SnGeS3 (P21/c)
functional: r2SCAN+rVV10
bulk modulus: 19 GPa

AlAs4BIn2 (Amm2, orthorhombic)
functional: vdW-DF3-opt1
lowest optical phonon at the zone centre (negative if imaginary): 42.90 cm⁻¹

Al4S2SiSn (I-4, tetragonal)
functional: LDA
formation energy: -0.36 eV per atom

AlGaSb2 (P-4m2, tetragonal), valence-band holes
functional: HSE06 + SOC
Seebeck coefficient at 900 K (doping 1e+18 per cm³): 519 μV/K
Seebeck coefficient at 900 K (doping 1e+19 per cm³): 374 μV/K
Seebeck coefficient at 900 K (doping 1e+20 per cm³): 193 μV/K
Seebeck coefficient at 900 K (doping 1e+21 per cm³): 78 μV/K

CeO8PaSi2 (I-4m2, tetragonal)
functional: r2SCAN
hole mass (in the ab plane): 31 m_e

LaRh3 (0001) (R-3m, rhombohedral), outermost layer Rh, subsurface La
functional: r2SCAN
work function: 3.02 eV

Cu3MnNi4 (P4/mmm, tetragonal)
functional: r2SCAN
density of states within about 0.4 eV of the Fermi level: 0.996 states/eV per atom
spin polarisation near the Fermi level: -32.06 %
largest spin moment on one atom: 3.423 μB

Fe5O15Ru3 (P6322, hexagonal)
functional: r2SCAN+U
density: 5.83 g/cm³
energy above competing phases: 49 meV/atom